Compound	Symmetry	Method	Result
LiI	No. 186	PET-OMat-S (machine-learned potential)	unit cell volume (4 atoms) 133.6 Å³
Ba2Ca2SiGeSe8	Pm	PBEsol	unit cell volume 383.7 Å³; number of formula units Z 1
Mn₂CoRu₅	No. 25	r2SCAN	unit cell volume 105.4 Å³; number of atoms in the cell 8
ordered Rb₀.₅Na₀.₅YO₂	No. 186	r2SCAN	unit cell volume 249.0 Å³; number of atoms in the cell 16; volume per atom 15.56 Å³
WC-type HfS	No. 187	revTPSS	unit cell volume (Z = 1) 33.66 Å³; volume per atom 16.83 Å³
Sc2SiSe5	Fddd	r2SCAN+rVV10	unit cell volume 3124 Å³; number of formula units Z 16
ZnFe₆O₇	No. 148	r2SCAN+U	unit cell volume (hexagonal axes, Z = 3) 428.0 Å³
C₂HN₃	No. 36	r2SCAN	unit cell volume 138.2 Å³; number of formula units Z 4; volume per atom 5.760 Å³